DFT results

r²SCAN predicts that Lu1 Nb1 O6 Sr2 [No. 14] (calculated at 600 K) has a frequency below which heat is carried in 100 nm grains (50%) of 64 cm-1 and a frequency below which heat is carried in 100 nm grains (90%) of 261 cm-1.
r²SCAN+rVV10 predicts that SrInAlTe4 [P4/nbm] (at 300 K) has a frequency below which heat is carried in 100 nm grains (50%) of 39 cm-1 and a frequency below which heat is carried in 100 nm grains (90%) of 87 cm-1.
r²SCAN predicts that Ca1 Li1 N1 [No. 62] (calculated at 600 K) has a frequency below which heat is carried in 100 nm grains (50%) of 120 cm-1 and a frequency below which heat is carried in 100 nm grains (90%) of 312 cm-1.
r²SCAN+U predicts that cobalt metastannate [No. 148] (calculated at 600 K) has a frequency below which heat is carried in 100 nm grains (50%) of 85 cm-1 and a frequency below which heat is carried in 100 nm grains (90%) of 223 cm-1.
r²SCAN+rVV10 gives Cu1 Ho2 K1 Se4 [No. 63] (calculated at 600 K) a frequency below which heat is carried in 100 nm grains (50%) of 42 cm-1 and a frequency below which heat is carried in 100 nm grains (90%) of 93 cm-1.
r²SCAN predicts that Cu2 Ga2 Se3 Te1 [No. 5] (calculated at 300 K) has a frequency below which heat is carried in 100 nm grains (50%) of 48 cm-1 and a frequency below which heat is carried in 100 nm grains (90%) of 97 cm-1.
r²SCAN+U gives Co1 Mg14 Ni1 O16 [No. 47] (calculated at 300 K) a frequency below which heat is carried in 100 nm grains (50%) of 176 cm-1 and a frequency below which heat is carried in 100 nm grains (90%) of 417 cm-1.
r²SCAN+rVV10 gives Ga1 Ge1 Se3 [No. 162] (calculated at 300 K) a frequency below which heat is carried in 100 nm grains (50%) of 45 cm-1 and a frequency below which heat is carried in 100 nm grains (90%) of 96 cm-1.
r²SCAN predicts that potassium orthogermanate [No. 2] (calculated at 300 K) has a frequency below which heat is carried in 100 nm grains (50%) of 49 cm-1 and a frequency below which heat is carried in 100 nm grains (90%) of 183 cm-1.
r²SCAN gives B2 Ba2 Cu1 O6 [No. 12] (calculated at 300 K) a frequency below which heat is carried in 100 nm grains (50%) of 70 cm-1 and a frequency below which heat is carried in 100 nm grains (90%) of 207 cm-1.
r²SCAN+U predicts that Co1 Ni1 O4 Rh1 [No. 91] (calculated at 600 K) has a frequency below which heat is carried in 100 nm grains (50%) of 83 cm-1 and a frequency below which heat is carried in 100 nm grains (90%) of 192 cm-1.
r²SCAN gives Cu3 S2 Se2 V1 [No. 35] (calculated at 300 K) a frequency below which heat is carried in 100 nm grains (50%) of 52 cm-1 and a frequency below which heat is carried in 100 nm grains (90%) of 83 cm-1.
r²SCAN predicts that Ag2 Cu2 S4 Ti1 [No. 121] (calculated at 300 K) has a frequency below which heat is carried in 100 nm grains (50%) of 30 cm-1 and a frequency below which heat is carried in 100 nm grains (90%) of 123 cm-1.
r²SCAN predicts that half-Heusler ErNiSb (calculated at 300 K) has a frequency below which heat is carried in 100 nm grains (50%) of 84 cm-1 and a frequency below which heat is carried in 100 nm grains (90%) of 148 cm-1.
r²SCAN+rVV10 gives FeOCl-type zirconium nitride bromide (calculated at 600 K) a frequency below which heat is carried in 100 nm grains (50%) of 129 cm-1 and a frequency below which heat is carried in 100 nm grains (90%) of 548 cm-1.
r²SCAN+rVV10 gives tellurite (tellurium(IV) oxide) (calculated at 300 K) a frequency below which heat is carried in 100 nm grains (50%) of 52 cm-1 and a frequency below which heat is carried in 100 nm grains (90%) of 263 cm-1.
r²SCAN+rVV10 gives K3OI [Pm-3m] (at 300 K) a frequency below which heat is carried in 100 nm grains (50%) of 70 cm-1 and a frequency below which heat is carried in 100 nm grains (90%) of 201 cm-1.
r²SCAN predicts that Al1 Co1 Cu1 Se4 [No. 91] (calculated at 300 K) has a frequency below which heat is carried in 100 nm grains (50%) of 55 cm-1 and a frequency below which heat is carried in 100 nm grains (90%) of 119 cm-1.
r²SCAN gives B1 Br1 Mg2 N2 [No. 15] (calculated at 300 K) a frequency below which heat is carried in 100 nm grains (50%) of 114 cm-1 and a frequency below which heat is carried in 100 nm grains (90%) of 356 cm-1.
r²SCAN+U gives Al4 Ni1 O8 Zn1 [No. 160] (calculated at 600 K) a frequency below which heat is carried in 100 nm grains (50%) of 155 cm-1 and a frequency below which heat is carried in 100 nm grains (90%) of 478 cm-1.
r²SCAN gives O5 Se2 Ti2 Y2 [No. 139] (calculated at 300 K) a frequency below which heat is carried in 100 nm grains (50%) of 107 cm-1 and a frequency below which heat is carried in 100 nm grains (90%) of 325 cm-1.
r²SCAN gives Sr2B2O5 [P21/c] (at 600 K) a frequency below which heat is carried in 100 nm grains (50%) of 49 cm-1 and a frequency below which heat is carried in 100 nm grains (90%) of 160 cm-1.
r²SCAN+rVV10 gives Ba2 Fe1 S5 Sb1 [No. 62] (calculated at 300 K) a frequency below which heat is carried in 100 nm grains (50%) of 37 cm-1 and a frequency below which heat is carried in 100 nm grains (90%) of 79 cm-1.
r²SCAN predicts that Ca1 F10 Sr4 [No. 87] (calculated at 300 K) has a frequency below which heat is carried in 100 nm grains (50%) of 80 cm-1 and a frequency below which heat is carried in 100 nm grains (90%) of 231 cm-1.